First-principles data

Task: estimate the r2SCAN result for Zr2Si [I4/mcm].
Answer: unit cell volume (Z = 4) 232.8 Å³

Q: What does PBEsol give for In4PAs3 [Pm]?
A: The cell volume V is 219.9 Å³ and the number of formula units Z is 1.

Task: estimate the r2SCAN result for TiNi5Sb [P4/mmm].
Answer: unit-cell volume (7 atoms) 92.75 Å³ and volume per atom 13.25 Å³

Q: What does HISS give for MgCdSc8Zr2 [I4/mmm]?
A: The unit cell volume is 580.1 Å³ and the number of formula units Z is 2.

Task: estimate the PBEsol result for RuNi3GeSi3 [Pm].
Answer: unit cell volume (Z = 1) 100.3 Å³

Q: What does r2SCAN give for In5P3As2 [I-4m2]?
A: The volume of the conventional unit cell (20 atoms) is 536.2 Å³ and the volume per atom is 26.81 Å³.

Q: What does r2SCAN+rVV10 give for Ca6PtI10 [P-1]?
A: The cell volume is 650.2 Å³ and the number of formula units Z is 1.

Q: What does MS0 give for Be3Hg2ZnS6 [P3m1]?
A: The unit cell volume is 223.8 Å³ and the number of formula units Z is 1.

Q: What does PBEsol give for LaAuO2 [Pnnm]?
A: The volume of the conventional unit cell (8 atoms) is 132.2 Å³.

Task: estimate the r2SCAN result for MnFe2 [Cmcm].
Answer: cell volume 156.8 Å³ and number of atoms in the cell 12

Q: What does non-SCC DFTB (tight binding) give for SiO2 [Pna21]?
A: The volume of the conventional unit cell is 167.2 Å³ and the number of atoms in the cell is 12.

Task: estimate the PET-MAD-S 1.6 (machine-learned potential) result for CaMgPI [R3m].
Answer: cell volume (hexagonal axes) 323.1 Å³ and number of atoms in the cell 12

Q: What does r2SCAN+D4 give for As2SeS2 [R-3m]?
A: The unit cell volume (hexagonal axes) is 320.7 Å³ and the number of atoms in the cell is 15.

Q: What does r2SCAN give for Ti3Cu3SiGe2 [P-62m]?
A: The unit cell volume is 126.7 Å³, the number of atoms in the cell is 9 and the volume per atom is 14.08 Å³.

Task: estimate the r2SCAN result for InSbO4 [I41md].
Answer: conventional cell volume (24 atoms) 294.5 Å³ and volume per atom 12.27 Å³

Q: What does r2SCAN give for Pd4CuH2 [C2/m]?
A: The cell volume (14 atoms) is 153.9 Å³.

Task: estimate the SevenNet-l3i5 (machine-learned potential) result for RbNaGeF6 [P3m1].
Answer: cell volume 153.2 Å³ and number of formula units Z 1

Q: What does r2SCAN+rVV10 give for Ag4NiTe4 [P21/c]?
A: The unit cell volume (72 atoms) is 1642 Å³.

Q: What does rVV10 give for Sn2SSe [Amm2]?
A: The conventional cell volume is 214.8 Å³, the number of formula units Z is 2 and the volume per atom is 26.85 Å³.

Task: estimate the GFN1-xTB (tight binding) result for In5Al2P2As5 [R3m].
Answer: unit-cell volume (hexagonal axes) 1066 Å³ and number of formula units Z 3

Task: estimate the PBE result for rocksalt YBi [Fm-3m].
Answer: volume of the conventional unit cell 254.0 Å³, number of formula units Z 4 and volume per atom 31.75 Å³

Q: What does AM05 give for antifluorite Li2S [Fm-3m]?
A: The unit cell volume is 184.3 Å³ and the number of formula units Z is 4.

Q: What does r2SCAN give for NiAu3O6 [Cmmm]?
A: The volume of the unit cell is 259.0 Å³ and the number of formula units Z is 2.

Q: What does rSCAN give for CdHgS2 [P3m1]?
A: The unit cell volume (4 atoms) is 103.0 Å³.